YGe3 (010) (Cmcm)/NbPd3 (001) (I4/mmm) stack
functional: r2SCAN+rVV10
minimum distance across the interface d_min: 2.60 Å
work function difference (YGe3 minus NbPd3): 0.307 eV

Ti2Si2O7 (space group P21/c, No. 14)
functional: r2SCAN+DMFT at 600 K, paramagnetic
maximum instantaneous local moment along a single axis (DMFT): 1.28 μB
largest PM-state long-lived site magnetic moment along one axis calculated with DMFT: 0.99 μB
paramagnetic bandgap Eg calculated with DMFT: 2.5 eV

zinc-blende CdTe (space group F-43m), In on Cd's site next to P on Te's site
functional: HSE06
remark: the host may rearrange around P_Te(+1)
binding energy Eb (p-type limit, EF = Ev, energy cost of separating the pair): 0.31 eV

C10H8N2O2 (space group Pc, No. 7)
functional: r2SCAN + SOC
spin splitting ΔEVB: 0.00 meV
energy separation of the spin-split conduction bands: 0.00 meV

AuSb5 (space group C2/m, No. 12)
functional: r2SCAN+rVV10
N(EF) with SOC: 0.44 per eV per atom

BaSrSn (space group Pnma, No. 62)
functional: r²SCAN
main component Vzz of the EFG tensor at Ba: 5.68 ×10²¹ V/m²
Ba quadrupolar asymmetry parameter ηQ: 0.41
modulus of the barium nuclear quadrupole coupling e²Qq/h: 32.4 MHz
position of the highest-frequency peak in the barium NQR spectrum: 16.7 MHz
main component Vzz of the EFG tensor at Sr: 1.81 ×10²¹ V/m²
Sr quadrupolar asymmetry parameter ηQ: 0.12

Ni2In3–AlGaN2 (10-10) interface
functional: r2SCAN with HSE06 band edges
remark: this method failed its lab check
barrier height ΦBn: 2.16 eV
barrier height ΦBp: 2.03 eV

CaPr2B10O19 (space group C2, No. 5)
functional: HSE06
remark: 4f levels left out
calculated minimum vertical gap between the valence and conduction bands: 7.53 eV

Sr2CuTe2F2 (space group P-4m2)
functional: r²SCAN
main component Vzz of the EFG tensor at Sr: 1.90 ×10²¹ V/m²
Sr quadrupolar asymmetry parameter ηQ: 0.99
modulus of the strontium nuclear quadrupole coupling e²Qq/h: 14.0 MHz
position of the highest-frequency peak in the strontium NQR spectrum: 2.13 MHz
main component Vzz of the EFG tensor at Cu: 2.50 ×10²¹ V/m²
Cu quadrupolar asymmetry parameter ηQ: 0.00

chalcopyrite BeSiP2
functional: r2SCAN+rVV10
bulk modulus: 101 GPa

Ba3In2O5Cl2 (space group I4/mmm, No. 139), conduction-band electrons
functional: r2SCAN + SOC
thermoelectric power (TEP) at room temperature with doping of 1e+18 per cubic centimetre: -365 μV/K
thermoelectric power (TEP) at room temperature with doping of 1e+19 per cubic centimetre: -180 μV/K
thermoelectric power (TEP) at room temperature with doping of 1e+20 per cubic centimetre: -57 μV/K

Ag2In2Se3S (space group C2), Se vacancy, site 4c at 0.24 0.24 0.24, in the growth that favours it most
functional: r2SCAN+rVV10 with HSE06 band edges
defect formation energy at the valence band maximum (q = +2): 1.26 eV
defect formation energy at the valence band maximum (q = 0): 1.51 eV
defect formation energy at the valence band maximum (q = -1): 2.83 eV